DFT results

SrFe2F6 [C2/m]; r2SCAN+U shifted to the HSE06 gap; energy at which direct absorption first reaches 1 per micrometre: 6.12 eV; computed absorption onset energy minus bandgap: 2.51 eV; energy at which direct absorption first reaches 10 per micrometre: 8.16 eV; direct-transition absorption coefficient α(589 nm): 0.00 per μm; ideal PCE at 0.5 μm absorber thickness (direct transitions only): 0.0 %
LaPuBr6 [R-3]; r2SCAN+rVV10 shifted to the HSE06 gap; energy at which direct absorption first reaches 1 per micrometre: 5.06 eV; computed absorption onset energy minus bandgap: 1.74 eV; energy at which direct absorption first reaches 10 per micrometre: 5.29 eV; direct-transition absorption coefficient α(589 nm): 0.00 per μm; ideal PCE at 0.5 μm absorber thickness (direct transitions only): 0.3 %
C10H12CoN6O6 [C2/c]; r2SCAN+rVV10 shifted to the HSE06 gap; energy at which direct absorption first reaches 1 per micrometre: 3.15 eV; computed absorption onset energy minus bandgap: 0.04 eV; energy at which direct absorption first reaches 10 per micrometre: 3.16 eV; direct-transition absorption coefficient α(589 nm): 0.00 per μm; ideal PCE at 0.5 μm absorber thickness (direct transitions only): 2.9 %
C10H8Br2N2Zn [C2/c]; r2SCAN+rVV10 shifted to the HSE06 gap; energy at which direct absorption first reaches 1 per micrometre: 3.91 eV; computed absorption onset energy minus bandgap: 0.33 eV; energy at which direct absorption first reaches 10 per micrometre: 4.00 eV; direct-transition absorption coefficient α(589 nm): 0.00 per μm; ideal PCE at 0.5 μm absorber thickness (direct transitions only): 0.4 %